First-principles data

DFT (PBEsol) run on WCu5PtNi (#107) finished: volume of the conventional unit cell = 395.5 Å³, number of formula units Z = 4, volume per atom = 12.36 Å³
DFT (PBEsol) run on CuLuTe2 (R-3m) finished: volume of the unit cell (hexagonal axes) = 295.0 Å³, number of formula units Z = 3
rev-vdW-DF2 run on Mg(OH)2·H2O (#1) finished: volume of the conventional unit cell (8 atoms) = 63.36 Å³
r2SCAN meta-GGA run on Nb3Co2RuSi3 (#38) finished: unit cell volume = 248.0 Å³, number of formula units Z = 2